{"compound": "Ti4Mn4Al", "space_group": "Pmma", "method": "DFT-r2SCAN", "net spin moment [μB/atom]": 0.5}
{"compound": "Ti2Nb2MoCo3", "space_group": "P4/mmm", "system": "superlattice with 4/4 periodicity", "method": "DFT-r2SCAN", "net spin moment [μB/atom]": 0.4}
{"compound": "graphite (C)", "space_group": "P6_3/mmc", "method": "r²SCAN+rVV10", "net spin moment [μB/atom]": 0.0}
{"compound": "Ba2LaRuO6", "space_group": "P-1", "method": "r²SCAN+rVV10", "net spin moment [μB/atom]": 0.3}
{"compound": "Pt4Ni4Ga", "system": "film, in (100) orientation,, approximately 8 Å thick, indexed in the ordered unit cell, with Co on the outermost Ni sites", "method": "DFT-PBEsol", "net spin moment [μB/atom]": 0.6}
{"compound": "Sr2GeO4", "space_group": "Fd-3m", "method": "DFT-r2SCAN", "net spin moment [μB/atom]": 0.0}
{"compound": "IrIn2BiO8", "space_group": "Cmmm", "system": "+1.6% biaxial (001) strain at constant perpendicular cell length", "method": "DFT-PBEsol", "net spin moment [μB/atom]": 0.1}
{"compound": "Mn5TiO12", "space_group": "C2/m", "method": "DFT-HSE06", "net spin moment [μB/atom]": 0.0}
{"compound": "CaHoCd4", "space_group": "Immm", "method": "DFT-r2SCAN", "remark": "4f moments left out", "net spin moment [μB/atom]": 0.0}
{"compound": "RuTiAl", "space_group": "I4mm", "system": "+2.25% shear strain between [110] and [001]", "method": "vdW-DF2", "net spin moment [μB/atom]": 0.1}
{"compound": "Cd3SiO5", "space_group": "P4_2/mcm", "method": "DFT-r2SCAN", "net spin moment [μB/atom]": 0.0}
{"compound": "LaPdCuSi2", "space_group": "I-4m2", "method": "DFT-r2SCAN", "net spin moment [μB/atom]": 0.0}
{"compound": "TaVCo2Ge2", "space_group": "Pm", "method": "DFT-r2SCAN", "net spin moment [μB/atom]": 0.0}
{"compound": "BaMnAgP", "space_group": "P4/nmm", "method": "DFT-r2SCAN", "net spin moment [μB/atom]": 0.0}
{"compound": "Cs3CrO8", "space_group": "I-42m", "method": "AM05", "net spin moment [μB/atom]": 0.1}
{"compound": "Sr3Ni2(CN2)N2", "space_group": "P-4m2", "method": "DFT-r2SCAN", "net spin moment [μB/atom]": 0.0}
{"compound": "Nb2FeMn", "space_group": "Fm-3m", "method": "SCAN", "net spin moment [μB/atom]": 0.3}
{"compound": "Ca2LaIr", "space_group": "Pnma", "method": "r²SCAN+rVV10", "net spin moment [μB/atom]": 0.0}
{"compound": "Al3UMo4O20", "space_group": "P-1", "method": "r²SCAN+U", "remark": "the magnetic order is undecided", "net spin moment [μB/atom]": 0.0}
{"compound": "LiAc4RhO8", "space_group": "Cmmm", "method": "DFT-r2SCAN", "net spin moment [μB/atom]": 0.0}
{"compound": "Mn2Cl2BrI", "space_group": "Cm", "system": "collinear up-up-down state", "method": "r²SCAN+rVV10", "net spin moment [μB/atom]": 0.6}
{"compound": "CsRbCuBr4", "space_group": "P21/m", "method": "r²SCAN+rVV10", "net spin moment [μB/atom]": 0.0}
{"compound": "CrPt7", "space_group": "I4/mmm", "system": "-3% strain applied along the [001] axis", "method": "DFT-r2SCAN", "remark": "doubtful", "net spin moment [μB/atom]": 0.4}
{"compound": "Ni3Co2Cu", "space_group": "P-3m1", "system": "on the lattice of Ti3Co2Cu", "method": "DFT (LDA)", "net spin moment [μB/atom]": 0.9}
{"compound": "Fe3Cu5", "space_group": "P2_1/m", "method": "DFT-r2SCAN", "net spin moment [μB/atom]": 1.0}
{"compound": "Mg2MnF6", "space_group": "P42/mnm", "method": "r²SCAN+U", "net spin moment [μB/atom]": 0.6}
{"compound": "MnNi3Ga2", "space_group": "P4/mmm", "method": "DFT-r2SCAN", "net spin moment [μB/atom]": 0.0}
{"compound": "LiTlFeCl5", "space_group": "C2/c", "method": "r²SCAN+U+rVV10", "net spin moment [μB/atom]": 0.0}
{"compound": "HfCo2In", "space_group": "Fm-3m", "method": "DFT (LDA)", "net spin moment [μB/atom]": 0.2}
{"compound": "Cu2Ru3O8", "space_group": "C2/m", "system": "(100) surface, 4.7 Å film", "method": "DFT (LDA)", "net spin moment [μB/atom]": 0.1}
{"compound": "K3Na3MnBr8", "space_group": "R-3m", "method": "r²SCAN+U+rVV10", "net spin moment [μB/atom]": 0.0}
{"compound": "Co2Mn3O8", "space_group": "P6_3mc", "method": "BEEF-vdW", "remark": "not the ground state", "net spin moment [μB/atom]": 0.8}